First-principles data

With r2SCAN+U, we obtain for LuTiO3 perovskite (300 K) a median mean free path of heat carriers of 31 nm, a median speed of heat-carrying phonons of 2.7 km/s and a median lifetime of heat-carrying phonons of 10 ps.

Calculations on Sr6CdHf(BO3)6 (No. 148) (600 K) with r²SCAN yield a median mean free path of heat carriers of 7.6 nm, a median speed of heat-carrying phonons of 2.7 km/s and a median lifetime of heat-carrying phonons of 2.0 ps.

With r²SCAN, we obtain for marcasite iron disulphide (600 K) a median mean free path of heat carriers of 25 nm, a median speed of heat-carrying phonons of 4.0 km/s and a median lifetime of heat-carrying phonons of 6.4 ps.

With r²SCAN, we obtain for scandium sesquiselenide (No. 12) (300 K) a median mean free path of heat carriers of 37 nm, a median speed of heat-carrying phonons of 2.4 km/s and a median lifetime of heat-carrying phonons of 14 ps.

Calculations on Sr5Bi2Te2S6 (P-3m1) (at 600 K) with r2SCAN+rVV10 yield a median mean free path of heat carriers of 9.3 nm, a median speed of heat-carrying phonons of 1.7 km/s and a median lifetime of heat-carrying phonons of 6.7 ps.

With r²SCAN, we obtain for ScAuGe (No. 216) (300 K) a median mean free path of heat carriers of 210 nm, a median speed of heat-carrying phonons of 2.2 km/s and a median lifetime of heat-carrying phonons of 100 ps.

Calculations on Ba5PtSe4 (No. 139) (600 K) with r2SCAN+rVV10 yield a median mean free path of heat carriers of 11 nm, a median speed of heat-carrying phonons of 1.5 km/s and a median lifetime of heat-carrying phonons of 6.9 ps.

Calculations on Ba3B6O11(OH)2 (No. 7) (600 K) with r²SCAN yield a median mean free path of heat carriers of 1.9 nm, a median speed of heat-carrying phonons of 2.7 km/s and a median lifetime of heat-carrying phonons of 0.90 ps.